First-principles data

formula, symmetry, functional, result
CaBiF₅, C2/c, r²SCAN, cell volume V (Z = 4) 376.3 Å³
WB2, R-3m, GGA-PBEsol, "cell volume V (hexagonal axes, Z = 3) 84.94 Å³; volume per atom 9.437 Å³"